Computed values

compound & space group & functional & result \\
\hline
Ac$_{2}$MnScS$_{6}$ & #14 & r2SCAN meta-GGA & Mn spin moment magnitude (with SOC) 3.68 Bohr magnetons \\
MnSn$_{3}$Se$_{4}$ & #65 & r²SCAN+rVV10 & Mn spin moment magnitude (with SOC) 4.44 Bohr magnetons \\
Ag$_{2}$Sc$_{2}$NpSe$_{6}$ & #12 & r²SCAN+rVV10 & Np spin moment magnitude (with SOC) 2.90 Bohr magnetons \\
Sc$_{5}$CoPt$_{2}$In$_{2}$ & #127 & r2SCAN meta-GGA & Co spin moment magnitude (with SOC) 1.23 Bohr magnetons \\
MnPd3Pt4 & I4/mmm & r2SCAN meta-GGA & Mn spin moment magnitude (with SOC) 4.08 Bohr magnetons; Pt spin moment magnitude (with SOC) 0.24 Bohr magnetons; total spin magnetic moment with spin-orbit coupling 5.82 μB per formula unit \\
K$_{3}$Sr$_{2}$WO$_{6}$ & #2 & r²SCAN+U & W spin moment magnitude (with SOC) 0.43 Bohr magnetons; total spin magnetic moment with spin-orbit coupling 0.96 μB per formula unit \\
Gd$_{3}$BiSn$_{4}$O$_{14}$ & #166 & r2SCAN meta-GGA & Gd spin moment magnitude (with SOC) 6.82 Bohr magnetons; total spin magnetic moment with spin-orbit coupling 6.97 μB per formula unit \\
V$_{5}$B$_{2}$Sb & #140 & r2SCAN meta-GGA & V spin moment magnitude (with SOC) 0.15 Bohr magnetons \\
TaFeRuIr & #47 & r2SCAN meta-GGA & Fe spin moment magnitude (with SOC) 2.97 Bohr magnetons \\
MoNi8Ir2 & P-1 & r2SCAN meta-GGA & Ir spin moment magnitude (with SOC) 0.34 Bohr magnetons; total spin magnetic moment with spin-orbit coupling 4.29 μB per formula unit \\
Bi$_{2}$V$_{3}$(PO$_{4}$)$_{6}$ & #1 & r²SCAN+U & V spin moment magnitude (with SOC) 0.80 Bohr magnetons; total spin magnetic moment with spin-orbit coupling 3.00 μB per formula unit \\
HfVRh$_{4}$Zn$_{2}$ & #123 & r2SCAN meta-GGA & V spin moment magnitude (with SOC) 0.53 Bohr magnetons; total spin magnetic moment with spin-orbit coupling 0.76 μB per formula unit \\